Within PBEsol+DMFT at 600 K, paramagnetic, perovskite CdO₃V (space group Pnma, #62) is found to have a DMFT mass renormalization of 2.13, a DMFT electronic specific heat coefficient per formula unit of 16.3 mJ/(mol K²), a largest equal-time local moment ⟨m_z²⟩^(1/2) from dynamical mean-field theory (DMFT) of 1.58 μ_B, a largest dynamically screened local magnetic moment along a single axis in the paramagnetic phase (DMFT) of 0.62 μ_B and a paramagnetic DFT+DMFT gap of 0.0 eV. Within r²SCAN, Ti2Cu3Al3 (space group Pmmm) is found to have a real part of the relative permittivity at 633 nm of 0.37 and an imaginary permittivity ε″ at 633 nm of 13. LiN₂V (space group I4̄2d, #122) was studied in PET-MAD-S 1.6 (machine-learned potential), where its minimum optical phonon frequency ω_min at the Γ point (imaginary modes negative) equals 253.0 cm⁻¹. Within r²SCAN+rVV10, Ge₆SSeTe₄ (space group P3m1, #156) (-3% (0001) biaxial strain, out-of-plane dimension fixed) is found to have an average nearest-neighbor distance of 2.698 Å, a minimum distance from Te to its nearest neighbors of 2.753 Å and a largest Te–ligand distance in the first coordination shell of 2.756 Å. Within HSE, a neutral fluorine vacancy defect (Vac_{F}) in F₆LiPdRb (space group P312, #149) (supercell of 27 atoms) is found to have a calculated largest gap near E_F of 3.430 eV, a calculated energy gap between occupied and unoccupied states of 3.430 eV, a M_tot per cell of 1 μ_B and a largest local spin magnetic moment μ_spin of 0.595 μ_B. BCa₂Pt₆Zn (space group R3̄m, #166) was studied in r²SCAN, where its number of electrons in occupied 5d states per Pt atom equals 9.1, its mean energy of the filled platinum 5d states measured from the Fermi level equals -2.99 eV, its number of electrons in occupied 3d states per Zn atom equals 10, its mean energy of the filled zinc 3d states measured from the Fermi level equals -7.13 eV, its number of electrons in occupied 2p states per B atom equals 2.7 and its mean energy of the filled boron 2p states measured from the Fermi level equals -5.15 eV. Within r²SCAN+rVV10, amorphous silicon magnesium oxynitride (Mg/(Si+Mg) = 0.05, N/(N+O) = 0.13) (remark: a learned potential made the glass; the cells have voids; this method failed its lab check; its conductivities tend to be low) is found to have a thermal conductivity (Allen-Feldman, 600 K) of 1.20 W/m·K. Within r²SCAN+rVV10, AuBa₂NRu (space group P4/mmm, #123) is found to have a K_0 of 70 GPa. B₂Ga₃P₅ (space group Imm2, #44) was studied in DFT-LDA, where its m_e* equals 0.34 m₀. Within HSE, Al₂Se₄Sr (space group Cccm, #66) is found to have a calculated E_gap of 4.0 eV. Within r²SCAN, Co3Ga (space group Pmmn) is found to have a net magnetic moment μ of 1.2 μB/atom. AlCaMg₃₀O₃₂ (space group P4/mmm, #123) was studied in r²SCAN, where its cell volume per atom equals 10 Å³ per atom. Within r²SCAN, a neutral Ir vacancy in Y5Ir2O12 (space group C2/m) (Ir-rich) is found to have a formation energy of 3.2 eV. The 193Ir Mössbauer spectrum of FeRh3Ir12 (space group P4/mmm) was studied in r²SCAN, where its mean isomer shift δ with respect to metallic iridium equals 0.27 mm/s. Ba₂CoLa₂O₁₂Te₂ (space group R3̄, #148) (300 K) was studied in r²SCAN+U, where its ω at 50% κ_ph accumulation equals 51 cm⁻¹ and its ω at 90% κ_ph accumulation equals 146 cm⁻¹. Cu₅PPd₆ (space group Immm, #71) was studied in r²SCAN, where its CIELAB lightness L* equals 81, its CIELAB a* equals 1, its b* equals 7 and its C* equals 7. Within r²SCAN, IrSnZr (space group F4̄3m, #216) (remark: metallic, and in good metals electrons carry most of the heat) is found to have a bulk/shear modulus ratio of 3.44, a longitudinal sound velocity of 4.50 km s⁻¹, a transverse acoustic velocity of 2.06 km s⁻¹, a Debye-averaged speed of sound of 2.32 km s⁻¹, a θ_D of 249 K and a κ_ph,min of 0.62 W/m·K. Hf₂La₂O₇ (space group Cmc2₁, #36) was studied in r²SCAN, where its maximum effective transverse piezoelectric coefficient e_31,f equals 3.09 C m⁻². Within r²SCAN+U+rVV10, Br₆RbScV (space group P3̄1c, #163) is found to have a saturation magnetization of 0.11 T. Br₆Cs₂RbSc (space group Pmmn, #59) was studied in r²SCAN+rVV10, where its cell volume per atom equals 40 Å³ per atom. The (10-1) surface of BaV3O8 (space group P21/m) (ending in O over V, O, 2 O and VO2) was studied in r²SCAN+U, where its perpendicular relaxation of the outermost oxygen atoms away from the slab's central plane equals 0.66 Å. BiCuIn (space group F4̄3m, #216) was studied in r²SCAN, where its Cu 3d PDOS at E_F (states/eV/Cu atom) equals 0.12, its In 5s PDOS at E_F (states/eV/In atom) equals 0.21, its In 5p PDOS at E_F (states/eV/In atom) equals 0.35, its Bi 6s PDOS at E_F (states/eV/Bi atom) equals 0.078 and its Bi 6p PDOS at E_F (states/eV/Bi atom) equals 0.43. BiCuPd₁₄ (space group Amm2, #38) was studied in r²SCAN, where its formation energy equals -0.1 eV per atom. AgAsCl₆Fr₂ (space group Fm3̄m, #225) was studied in DD-RSH-CAM, where its calculated E_gap equals 3.0 eV. La2Ir4GaP3 (space group P-4m2) was studied in r²SCAN, where its Ga NQCC (absolute value) equals 25.8 MHz and its highest zero-field quadrupole resonance frequency of the Ga nuclei equals 12.9 MHz. Within PBEsol, with HSE06's band energies, CHf₂O₂ (space group P3̄m1, #164) (carriers: both) is found to have an electron mobility μ_e along the most favorable axis, from full electron–phonon matrix elements of 340 cm²/Vs, an in-plane (basal) mobility of electrons in a uniaxial crystal of 340 cm²/Vs, an electron mobility μ_n parallel to c (tetragonal, trigonal or hexagonal symmetry) of 280 cm²/Vs, a weighted electron mobility μ(m*_DOS/m_e)^(3/2) of 260 cm²/Vs, an electron momentum relaxation time of 66 fs and a magnitude of the thermoelectric power α for electron doping of 10¹⁸ cm⁻³ within that model of 420 μV/K. H₂HoO₄Tb (space group Pm, #6) was studied in r²SCAN, where its m_e* equals 0.47 m₀. Within r²SCAN, Sc2CrMn3 (space group C2) is found to have a cell volume per atom of 18 Å³ per atom. amorphous Hf65Nb35 oxide was studied in r²SCAN+rVV10 (remark: a learned potential made the glass; this method failed its lab check; its conductivities tend to be low), where its thermal conductivity (Allen-Feldman, 100 K) equals 0.401 W/m·K, its thermal conductivity (Allen-Feldman, 150 K) equals 0.560 W/m·K, its thermal conductivity (Allen-Feldman, 200 K) equals 0.683 W/m·K, its thermal conductivity (Allen-Feldman, 250 K) equals 0.773 W/m·K, its thermal conductivity (Allen-Feldman, 400 K) equals 0.924 W/m·K and its thermal conductivity (Allen-Feldman, 500 K) equals 0.972 W/m·K. V5ZnC2 (space group Immm) was studied in HSE, where its D(E) averaged from about 0.2 eV below to about 0.2 eV above E_F equals 0.348 states/eV per atom. Within DD-RSH-CAM, Te vacancy in Ag2HgGeTe3S (space group Cm) (site 4b at 0.38 0.27 0.28) is found to have a (0/-) CTL above the VBM of 0.73 eV, a (0/-) CTL below the CBM of 0.16 eV, a (-/2-) CTL above the VBM of 0.75 eV and a (-/2-) CTL below the CBM of 0.13 eV. Within r²SCAN, Y2InSn2 (space group P4/mbm) is found to have a V_zz(Y) of 5.32 ×10²¹ V/m², a (V_xx − V_yy)/V_zz at the Y site of 0.25, a V_zz(In) of -5.88 ×10²¹ V/m², a (V_xx − V_yy)/V_zz at the In site of 0.00, an In NQCC (absolute value) of 110 MHz and a highest zero-field quadrupole resonance frequency of the In nuclei of 18.3 MHz.